DFT results

| formula | symmetry | system | theory | remark | result |
|---|---|---|---|---|---|
| Pb3Sn2O7 (lead tin oxide) | R-3c | - | PBEsol | - | hole mass (harmonic mean over directions) 3.053 m_e |
| CaLa4O6 (calcium lanthanum oxide) | C2/m | - | r²SCAN | - | volume 17.8 Å³ per atom |
| Sc2Mg12N3 (scandium magnesium nitride) | R-3m | spin-orbit: if heavy | r²SCAN | - | phonon-limited resistivity at 300 K along the best direction in r2SCAN, with any correction for spin-orbit coupling 7.26 μΩ cm; ratio of the highest to the lowest resistivity by direction in r2SCAN, with any correction for spin-orbit coupling 174.76; phonon-limited resistivity at 77 K by Ziman's formula in r2SCAN, with any correction for spin-orbit coupling 1.27 μΩ cm; rise of the phonon-limited resistivity with temperature at 300 K in r2SCAN, with any correction for spin-orbit coupling 0.384 % per K; Drude lifetime of the electrons at 300 K in r2SCAN, with any correction for spin-orbit coupling 21.2 fs; plasma energy in r2SCAN, with any correction for spin-orbit coupling 4.61 eV |
| Sc-In-Al compound Sc4InAl | P-6m2 | - | r²SCAN | - | site moments (In) -0.04 μB; site moments (Al) -0.06 μB |
| Mn-Fe-In compound Mn2FeIn | P4/mmm | - | r²SCAN | doubtful: it relaxed to a cell whose proportions differ from the given one's by over 8%; without LO-TO splitting | top optical phonon 234 cm⁻¹ |
| Sr-Pd-In-Sn compound Sr2Pd4InSn3 | P-4m2 | - | r²SCAN | - | electrons per atom (filled shells, Sn 5s) 1.5; band centre from the Fermi level (filled shells, Sn 5s) -7.55 eV; electrons per atom (filled shells, Sn 5p) 3.0; band centre from the Fermi level (filled shells, Sn 5p) -2.70 eV |
| LaFeO3 (lanthanum iron oxide) | P4mm | - | HSE06+BSE | doubtful | binding energy of the lowest direct exciton 0.473 eV; energy of the lowest bright exciton 3.311 eV; onset of strong absorption (10 per μm) 3.244 eV; reflectance at 589 nm 17.51 %; refractive index at 589 nm 2.439 |
| U3Si2C2 | I4/mmm | - | r²SCAN | - | net moment 0.21 μB per atom |
| Sr-Pd-Al compound Sr3Pd2Al9 | Immm | - | r²SCAN | - | interband ε2 (0.5 eV) 62; interband ε2 (0.75 eV) 50; interband ε2 (1 eV) 34; interband ε2 (1.25 eV) 32; interband ε2 (1.5 eV) 26; interband ε2 (2 eV) 20 |
| YCoMnF7 (yttrium cobalt manganese fluoride) | P2_12_12_1 | - | r2SCAN+U | - | largest atomic moment 4.22 μB; lead of parallel spins over the best other order -11.6 meV per magnetic atom |
| Ba2GeTe2S2 | P21/m | (10-4) surface, ending in Ba0.5Te0.5 (out of Ba2GeTe2S2) over half a plane of Ba2GeTe2S2, Ba1.5GeTe1.5S2 (out of Ba2GeTe2S2) and Ba2GeTe2S2, from the bulk band edges | HSE06 | - | surface ionization energy 3.73 eV |
| Fe-Ag-Cu compound FeAg2Cu | P4/mmm | - | PET-OMat-S (machine-learned potential) | - | energy of formation 0.26 eV per atom |